Calculated properties

r2SCAN run on orthorhombic Gd3Si2O8Br (space group Ima2) finished: net moment m per formula unit = 0.00 μB
r2SCAN+D4 run on Sc3Bi2I2 (space group R-3m) finished: total magnetic moment per formula unit = 0.00 μB
PBEsol+U run on tetragonal chromium(II) bromide (CrBr2) (space group P4_2/mnm) finished: net moment = 4.00 μB/formula unit
r2SCAN run on orthorhombic Hg3Te2Se (space group Imm2) finished: magnetic moment = 0.00 μB/formula unit
HSE06 run on hexagonal titanium phosphide (TiP) (space group P-6m2) finished: magnetic moment per formula unit = 0.90 μB
HSE06 run on cubic BaLaAlSnO6 (space group F-43m) finished: net moment per formula unit = 0.00 μB
rev-vdW-DF2+U run on monoclinic Gd2In2Se5S (space group Cm) (remark: another spin order may be lower) finished: total moment μ_tot = 14.0 μB per formula unit
HSE06 run on CsSc(SO4)2 (space group P-3m1) finished: magnetic moment = 0.00 μB/formula unit
r2SCAN+U run on orthorhombic Cr(OH)Cl2 (space group Fddd) finished: net moment per formula unit = 0.00 μB
r2SCAN run on trigonal CdInGeAsSeCl2 (space group P-3m1) finished: total spin moment = 0.00 μB per formula unit
r2SCAN+U run on tetragonal iron(II) fluoride (FeF2) (space group I-42d) finished: magnetic moment = 0.00 μB/formula unit
HSE06 run on tetragonal ZnBeSiTe4 (space group I-4) finished: magnetic moment per formula unit = 0.00 μB
r2SCAN+U run on orthorhombic LaFeO3 (space group Pnma) finished: magnetic moment per formula unit = 0.00 μB
PBEsol run on hexagonal NiVN2Br2 (space group P-6m2) (remark: another spin order may be lower) finished: total spin moment = 2.33 μB per formula unit
r2SCAN run on tetragonal LiMnTe2 (space group I4_1/amd) finished: total spin moment = 4.0 μB/formula unit
OFR2 run on Heusler TiCo2Al finished: total magnetic moment = 1.0 μB per formula unit